Simulation summary

Q: What does r2SCAN+U give for K2Co(H2P2O7)2·2H2O [P-1]?
A: The RMS atomic displacement (K, a axis, 298 K) is 0.166 angstrom, the root mean square displacement (RMSD) of K along the crystallographic b axis at 298 K is 0.163 angstrom, the rms thermal displacement of K atoms parallel to c at 298 K is 0.155 angstrom, the RMS atomic displacement (Co, a axis, 298 K) is 0.109 angstrom, the root mean square displacement (RMSD) of Co along the crystallographic b axis at 298 K is 0.107 angstrom and the rms thermal displacement of Co atoms parallel to c at 298 K is 0.102 angstrom.

Task: estimate the DFT (r2SCAN) result for Ag2GaAlS4 [I-4].
Answer: rms thermal displacement of Ag atoms parallel to c at 298 K 0.176 angstrom, u_rms of Ag perpendicular to c at 298 K 0.160 angstrom, rms thermal displacement of Ga atoms parallel to c at 298 K 0.104 angstrom, u_rms of Ga perpendicular to c at 298 K 0.103 angstrom, rms thermal displacement of Al atoms parallel to c at 298 K 0.102 angstrom and u_rms of Al perpendicular to c at 298 K 0.101 angstrom

Task: estimate the DFT (r2SCAN) result for Ca2GaTaO6 [#14].
Answer: RMS atomic displacement (Ta, a axis, 298 K) 0.054 angstrom, root mean square displacement (RMSD) of Ta along the crystallographic b axis at 298 K 0.053 angstrom, rms thermal displacement of Ta atoms parallel to c at 298 K 0.053 angstrom, RMS atomic displacement (O, a axis, 298 K) 0.076 angstrom, root mean square displacement (RMSD) of O along the crystallographic b axis at 298 K 0.077 angstrom and rms thermal displacement of O atoms parallel to c at 298 K 0.077 angstrom

Task: estimate the DFT (r2SCAN) result for SrLaAlO4 [I4mm].
Answer: rms thermal displacement of Sr atoms parallel to c at 298 K 0.061 angstrom, u_rms of Sr perpendicular to c at 298 K 0.070 angstrom, rms thermal displacement of La atoms parallel to c at 298 K 0.058 angstrom, u_rms of La perpendicular to c at 298 K 0.066 angstrom, rms thermal displacement of Al atoms parallel to c at 298 K 0.073 angstrom and u_rms of Al perpendicular to c at 298 K 0.056 angstrom

Q: What does DFT (r2SCAN) give for CaCTeO5 [Pbca]?
A: The RMS atomic displacement (Te, a axis, 298 K) is 0.082 angstrom, the root mean square displacement (RMSD) of Te along the crystallographic b axis at 298 K is 0.083 angstrom, the rms thermal displacement of Te atoms parallel to c at 298 K is 0.080 angstrom, the RMS atomic displacement (O, a axis, 298 K) is 0.118 angstrom, the root mean square displacement (RMSD) of O along the crystallographic b axis at 298 K is 0.099 angstrom and the rms thermal displacement of O atoms parallel to c at 298 K is 0.099 angstrom.

Q: What does DFT (r2SCAN) give for K2Ni3S4 [Fddd]?
A: The RMS atomic displacement (K, a axis, 298 K) is 0.159 angstrom, the root mean square displacement (RMSD) of K along the crystallographic b axis at 298 K is 0.155 angstrom, the rms thermal displacement of K atoms parallel to c at 298 K is 0.156 angstrom, the RMS atomic displacement (Ni, a axis, 298 K) is 0.108 angstrom, the root mean square displacement (RMSD) of Ni along the crystallographic b axis at 298 K is 0.109 angstrom and the rms thermal displacement of Ni atoms parallel to c at 298 K is 0.123 angstrom.

Q: What does r2SCAN+U give for Sr3YCr2O8 [P1]?
A: The RMS atomic displacement (Cr, a axis, 298 K) is 0.053 angstrom, the root mean square displacement (RMSD) of Cr along the crystallographic b axis at 298 K is 0.053 angstrom, the rms thermal displacement of Cr atoms parallel to c at 298 K is 0.065 angstrom, the RMS atomic displacement (O, a axis, 298 K) is 0.084 angstrom, the root mean square displacement (RMSD) of O along the crystallographic b axis at 298 K is 0.086 angstrom and the rms thermal displacement of O atoms parallel to c at 298 K is 0.081 angstrom.

Q: What does DFT (r2SCAN) give for CuAsTe [Pnma]?
A: The RMS atomic displacement (Te, a axis, 298 K) is 0.099 angstrom, the root mean square displacement (RMSD) of Te along the crystallographic b axis at 298 K is 0.105 angstrom and the rms thermal displacement of Te atoms parallel to c at 298 K is 0.105 angstrom.

Task: estimate the r2SCAN+rVV10 result for chalcopyrite InAlAs2.
Answer: rms thermal displacement of In atoms parallel to c at 298 K 0.104 angstrom, u_rms of In perpendicular to c at 298 K 0.103 angstrom, rms thermal displacement of Al atoms parallel to c at 298 K 0.095 angstrom, u_rms of Al perpendicular to c at 298 K 0.096 angstrom, rms thermal displacement of As atoms parallel to c at 298 K 0.092 angstrom and u_rms of As perpendicular to c at 298 K 0.093 angstrom

Task: estimate the r2SCAN+rVV10 result for Ba6Te3Se2S [#12].
Answer: RMS atomic displacement (Se, a axis, 298 K) 0.111 angstrom, root mean square displacement (RMSD) of Se along the crystallographic b axis at 298 K 0.107 angstrom, rms thermal displacement of Se atoms parallel to c at 298 K 0.109 angstrom, RMS atomic displacement (S, a axis, 298 K) 0.113 angstrom, root mean square displacement (RMSD) of S along the crystallographic b axis at 298 K 0.114 angstrom and rms thermal displacement of S atoms parallel to c at 298 K 0.115 angstrom

Q: What does DFT (r2SCAN) give for Sr2Fe2OSe2F2 [#139]?
A: The rms thermal displacement of Se atoms parallel to c at 298 K is 0.088 angstrom, the u_rms of Se perpendicular to c at 298 K is 0.090 angstrom, the rms thermal displacement of F atoms parallel to c at 298 K is 0.107 angstrom and the u_rms of F perpendicular to c at 298 K is 0.096 angstrom.

Task: estimate the r2SCAN+rVV10 result for SrIn2S4 [Cccm].
Answer: RMS atomic displacement (Sr, a axis, 298 K) 0.128 angstrom, root mean square displacement (RMSD) of Sr along the crystallographic b axis at 298 K 0.113 angstrom, rms thermal displacement of Sr atoms parallel to c at 298 K 0.104 angstrom, RMS atomic displacement (In, a axis, 298 K) 0.087 angstrom, root mean square displacement (RMSD) of In along the crystallographic b axis at 298 K 0.126 angstrom and rms thermal displacement of In atoms parallel to c at 298 K 0.125 angstrom

Task: estimate the DFT (r2SCAN) result for Mn2AlCr3Se8 [#166].
Answer: rms thermal displacement of Se atoms parallel to c at 298 K 0.086 angstrom and u_rms of Se perpendicular to c at 298 K 0.088 angstrom

Task: estimate the DFT (r2SCAN) result for PtCrSnO6 [#102].
Answer: rms thermal displacement of Pt atoms parallel to c at 298 K 0.043 angstrom, u_rms of Pt perpendicular to c at 298 K 0.047 angstrom, rms thermal displacement of Cr atoms parallel to c at 298 K 0.049 angstrom, u_rms of Cr perpendicular to c at 298 K 0.056 angstrom, rms thermal displacement of Sn atoms parallel to c at 298 K 0.048 angstrom and u_rms of Sn perpendicular to c at 298 K 0.057 angstrom

Task: estimate the r2SCAN+rVV10 result for Na4HgAs2 [#166].
Answer: rms thermal displacement of Na atoms parallel to c at 298 K 0.185 angstrom, u_rms of Na perpendicular to c at 298 K 0.151 angstrom, rms thermal displacement of Hg atoms parallel to c at 298 K 0.118 angstrom, u_rms of Hg perpendicular to c at 298 K 0.156 angstrom, rms thermal displacement of As atoms parallel to c at 298 K 0.119 angstrom and u_rms of As perpendicular to c at 298 K 0.135 angstrom

Task: estimate the DFT (r2SCAN) result for CaPtIn2 [#63].
Answer: RMS atomic displacement (Ca, a axis, 298 K) 0.106 angstrom, root mean square displacement (RMSD) of Ca along the crystallographic b axis at 298 K 0.094 angstrom, rms thermal displacement of Ca atoms parallel to c at 298 K 0.118 angstrom, RMS atomic displacement (Pt, a axis, 298 K) 0.085 angstrom, root mean square displacement (RMSD) of Pt along the crystallographic b axis at 298 K 0.091 angstrom and rms thermal displacement of Pt atoms parallel to c at 298 K 0.088 angstrom

Q: What does DFT (r2SCAN) give for Zn4Ta2O9 [#165]?
A: The rms thermal displacement of Zn atoms parallel to c at 298 K is 0.104 angstrom, the u_rms of Zn perpendicular to c at 298 K is 0.079 angstrom, the rms thermal displacement of Ta atoms parallel to c at 298 K is 0.060 angstrom, the u_rms of Ta perpendicular to c at 298 K is 0.065 angstrom, the rms thermal displacement of O atoms parallel to c at 298 K is 0.088 angstrom and the u_rms of O perpendicular to c at 298 K is 0.078 angstrom.

Q: What does DFT (r2SCAN) give for TaW3 [#10]?
A: The RMS atomic displacement (Ta, a axis, 298 K) is 0.046 angstrom, the root mean square displacement (RMSD) of Ta along the crystallographic b axis at 298 K is 0.047 angstrom, the rms thermal displacement of Ta atoms parallel to c at 298 K is 0.047 angstrom, the RMS atomic displacement (W, a axis, 298 K) is 0.048 angstrom, the root mean square displacement (RMSD) of W along the crystallographic b axis at 298 K is 0.047 angstrom and the rms thermal displacement of W atoms parallel to c at 298 K is 0.047 angstrom.

Q: What does DFT (r2SCAN) give for Gd3ZnAlS7 [P63]?
A: The rms thermal displacement of Gd atoms parallel to c at 298 K is 0.096 angstrom, the u_rms of Gd perpendicular to c at 298 K is 0.093 angstrom, the rms thermal displacement of Zn atoms parallel to c at 298 K is 0.160 angstrom, the u_rms of Zn perpendicular to c at 298 K is 0.101 angstrom, the rms thermal displacement of Al atoms parallel to c at 298 K is 0.080 angstrom and the u_rms of Al perpendicular to c at 298 K is 0.093 angstrom.

Q: What does r2SCAN+rVV10 give for CaSn2N2 [R-3m]?
A: The rms thermal displacement of Ca atoms parallel to c at 298 K is 0.091 angstrom, the u_rms of Ca perpendicular to c at 298 K is 0.074 angstrom, the rms thermal displacement of Sn atoms parallel to c at 298 K is 0.088 angstrom, the u_rms of Sn perpendicular to c at 298 K is 0.081 angstrom, the rms thermal displacement of N atoms parallel to c at 298 K is 0.098 angstrom and the u_rms of N perpendicular to c at 298 K is 0.078 angstrom.

Task: estimate the DFT (r2SCAN) result for Ti2Ni2AlSb [#122].
Answer: rms thermal displacement of Ti atoms parallel to c at 298 K 0.066 angstrom, u_rms of Ti perpendicular to c at 298 K 0.066 angstrom, rms thermal displacement of Ni atoms parallel to c at 298 K 0.065 angstrom, u_rms of Ni perpendicular to c at 298 K 0.065 angstrom, rms thermal displacement of Al atoms parallel to c at 298 K 0.069 angstrom and u_rms of Al perpendicular to c at 298 K 0.072 angstrom

Task: estimate the r2SCAN+U result for CoIrAsO6 [#163].
Answer: rms thermal displacement of O atoms parallel to c at 298 K 0.074 angstrom and u_rms of O perpendicular to c at 298 K 0.071 angstrom

Q: What does DFT (r2SCAN) give for Ca3AlN3 [#14]?
A: The RMS atomic displacement (Ca, a axis, 298 K) is 0.085 angstrom, the root mean square displacement (RMSD) of Ca along the crystallographic b axis at 298 K is 0.087 angstrom, the rms thermal displacement of Ca atoms parallel to c at 298 K is 0.088 angstrom, the RMS atomic displacement (Al, a axis, 298 K) is 0.067 angstrom, the root mean square displacement (RMSD) of Al along the crystallographic b axis at 298 K is 0.066 angstrom and the rms thermal displacement of Al atoms parallel to c at 298 K is 0.064 angstrom.

Task: estimate the r2SCAN+U result for Ti4O5 [I4/m].
Answer: rms thermal displacement of Ti atoms parallel to c at 298 K 0.062 angstrom, u_rms of Ti perpendicular to c at 298 K 0.061 angstrom, rms thermal displacement of O atoms parallel to c at 298 K 0.070 angstrom and u_rms of O perpendicular to c at 298 K 0.068 angstrom